First-principles data

Formula, Space group, System, Functional, Result
Sc-Mg-Pd-Ga compound ScMgPd4Ga2, No. 123, -, r²SCAN, hyperbolic window width 0.00 eV; mean interband ε″ (800–2500 nm) 12
Cd2SeTe, No. 115, uniaxial strain ε = +1% along [100], CHGNet 0.3.0+D3(BJ) (machine-learned potential), volume per atom 31.6 A^3/atom
CuSeS, No. 31, -, r²SCAN, partial DOS of Cu 3d states at EF per eV and Cu atom 0.38; partial DOS of Se 4p states at EF per eV and Se atom 0.52; partial DOS of S 3p states at EF per eV and S atom 0.39
yttrium scandium rhodium silicide (Y2ScRh5Si2), No. 127, -, r²SCAN, ε2^inter(0.5 eV) 79; ε2^inter(0.75 eV) 44; ε2^inter(1 eV) 27; ε2^inter(1.25 eV) 19; ε2^inter(1.5 eV) 16; ε2^inter(2 eV) 11
Ta-Co-Ir compound Ta4Co4Ir5, No. 87, -, r²SCAN, tantalum site moment -0.09 Bohr magnetons; cobalt site moment 1.71 Bohr magnetons
Mg-Hf-Zn compound Mg2HfZn3, No. 123, "(101)-oriented surface, 12.0 Å thick", PBEsol, specific surface energy 1.37 J m⁻²
CsYSnCl6, P312, "(11-20) surface, 3.6 Å film", HSE12s, theoretical direct band gap 3.936 eV
tantalum vanadium telluride (TaV2Te6), No. 12, -, r2SCAN+rVV10, d ln M/d ln V 0.47; bulk modulus (K) 27.8 GPa
C2/m Sc2Si2O7(110) on P21/c ZrO2(110), -, -, r2SCAN+rVV10 with HSE06 band edges, VBM of Sc2Si2O7 relative to ZrO2 -0.490 eV; CBM of Sc2Si2O7 relative to ZrO2 0.694 eV
HfTi3O8, P-1, "neutral O vacancy, site 2i at 0.44 0.14 0.59, O-rich", r²SCAN, formation energy before geometry optimization 5.31 eV; change in total magnetic moment 0.0 Bohr magnetons
Ag2In2Sb, P-3m1, -, HSE06, lowest zone-center optical phonon frequency (negative if imaginary) 53.70 cm^-1
CdZnSe2, P-4m2, -1% biaxial strain in the (001) plane, Stillinger-Weber (force field), E_strain 1.646 meV atom⁻¹; average in-plane stress (tensile positive) -1.060 GPa